| Formula | Symmetry | Functional | Result |
|---|---|---|---|
| orthorhombic TaNb2Co6Cu3 | No. 71 | r2SCAN | unit cell volume 291.9 Å³; number of atoms in the cell 24 |
| Ge2NBr | Pmn21 | rVV10 | unit cell volume (8 atoms) 161.6 Å³ |
| orthorhombic Ca2CeScO5 | No. 63 | r²SCAN+U | volume of the conventional unit cell 491.0 Å³; number of formula units Z 4 |
| orthorhombic Ta2AuPd | No. 47 | PBE | volume of the unit cell 67.82 Å³; number of formula units Z 1 |
| rhombohedral Y6Se2S3 | No. 166 | r2SCAN | volume of the unit cell (hexagonal axes, Z = 3) 777.5 Å³ |
| tetragonal LiCuAs | No. 129 | r²SCAN+rVV10 | unit cell volume 96.36 Å³; number of atoms in the cell 6; volume per atom 16.06 Å³ |
| hcp Nb | P63/mmc | PET-MAD-S 1.6 (machine-learned potential) | volume of the unit cell 37.31 Å³; number of atoms in the cell 2; volume per atom 18.65 Å³ |
| half-Heusler NbIrGe | - | r²SCAN+SOC | unit-cell volume (12 atoms) 216.3 Å³ |